Computed values

monolayer PtTe2 on Cu(110) was studied in r2SCAN+rVV10, where its rigid work of separation equals 1.337 J/m², its vertical distance between the monolayer and the surface equals 2.40 Å and its WF of the contact equals 4.476 eV. copper(111)/1L-WS₂ was studied in r2SCAN+rVV10, where its rigid work of separation equals 0.857 J/m², its vertical distance between the monolayer and the surface equals 2.395 Å, its WF of the contact equals 4.931 eV and its sheet-induced vacuum level shift equals -0.533 eV. Within r2SCAN+rVV10, monolayer MoTe2 on Cu(111) is found to have a rigid work of separation of 1.061 J/m², a vertical distance between the monolayer and the surface of 2.528 Å, a WF of the contact of 4.767 eV and a sheet-induced vacuum level shift of -0.542 eV. monolayer GeS on Au(111) was studied in r2SCAN+rVV10, where its rigid work of separation equals 0.829 J/m², its vertical distance between the monolayer and the surface equals 2.63 Å, its WF of the contact equals 5.31 eV and its sheet-induced vacuum level shift equals -0.704 eV. PdBi₂/1L-MoTe₂ was studied in r2SCAN+rVV10, where its rigid work of separation equals 0.349 J/m², its vertical distance between the monolayer and the surface equals 3.674 Å, its WF of the contact equals 3.835 eV and its sheet-induced vacuum level shift equals 0.238 eV. Within r2SCAN+rVV10, Ti₃C₂Cl₂/1L-α-In₂Se₃ (octahedral indium down) is found to have a rigid work of separation of 0.272 J/m², a vertical distance between the monolayer and the surface of 3.421 Å, a WF of the contact of 4.271 eV and a sheet-induced vacuum level shift of -0.334 eV. Within r2SCAN+rVV10, tungsten disilicide (110)/1L-α-In₂Se₃ (tetrahedral indium down) (remark: the sheet didn't stay whole) is found to have a rigid work of separation of 1.60 J/m², a vertical distance between the monolayer and the surface of 2.47 Å, a WF of the contact of 4.29 eV and a sheet-induced vacuum level shift of 0.945 eV. titanium nitride (100)/1L-arsenene was studied in r2SCAN+rVV10, where its rigid work of separation equals 0.855 J/m², its vertical distance between the monolayer and the surface equals 2.804 Å, its WF of the contact equals 2.870 eV and its sheet-induced vacuum level shift equals 0.946 eV. Within r2SCAN+rVV10, magnesium(0001)/1L-WSe₂ is found to have a rigid work of separation of 0.335 J/m², a vertical distance between the monolayer and the surface of 3.153 Å, a WF of the contact of 3.945 eV and a sheet-induced vacuum level shift of 0.202 eV. Within r2SCAN+rVV10, gallium(010)/1L-BiOI is found to have a rigid work of separation of 0.263 J/m², a vertical distance between the monolayer and the surface of 3.494 Å and a WF of the contact of 4.889 eV. Within r2SCAN+rVV10, palladium(111)/1L-SnS is found to have a rigid work of separation of 1.96 J/m², a vertical distance between the monolayer and the surface of 2.16 Å, a WF of the contact of 5.35 eV and a sheet-induced vacuum level shift of -1.23 eV. Ti₃C₂Cl₂/1L-MoSSe (Se side down) was studied in r2SCAN+rVV10, where its rigid work of separation equals 0.288 J/m², its vertical distance between the monolayer and the surface equals 3.374 Å, its WF of the contact equals 4.535 eV and its sheet-induced vacuum level shift equals 0.848 eV. Within r2SCAN+rVV10, hafnium(0001)/1L-MoSi₂N₄ is found to have a rigid work of separation of 0.407 J/m², a WF of the contact of 4.47 eV and a sheet-induced vacuum level shift of -0.898 eV. monolayer TiS3 on Re(10-10) was studied in r2SCAN+rVV10 (remark: the sheet didn't stay whole), where its rigid work of separation equals 5.80 J/m², its vertical distance between the monolayer and the surface equals 1.76 Å, its WF of the contact equals 4.84 eV and its sheet-induced vacuum level shift equals -0.0193 eV.